With r2SCAN+rVV10, we obtain for Zr2TeO6 in C2/c a unit cell volume (Z = 4) of 455.0 Å³. Calculations on ilmenite-type calcium tin oxide with PBEsol yield a cell volume (hexagonal axes, 30 atoms) of 401.3 Å³. Calculations on Pd4Se in P-42_1c with r2SCAN+rVV10 yield a volume of the unit cell of 155.8 Å³, a number of formula units Z of 2 and a volume per atom of 15.58 Å³. Calculations on LuTaIr2 in Fm-3m with r²SCAN yield a unit cell volume of 276.5 Å³ and a number of atoms in the cell of 16. With r2SCAN+rVV10, we obtain for Tl6SnI10 in R3 a cell volume V (hexagonal axes) of 1975 Å³ and a number of atoms in the cell of 51. With LDA, we obtain for InGa3P4 in P3m1 a cell volume of 167.6 Å³ and a number of formula units Z of 1. Calculations on MgHfF6 in Fm-3m with r²SCAN yield a unit cell volume of 503.0 Å³ and a number of formula units Z of 4. Calculations on LuOsPd in P1 with r²SCAN yield a cell volume (69 atoms) of 1223 Å³ and a volume per atom of 17.73 Å³.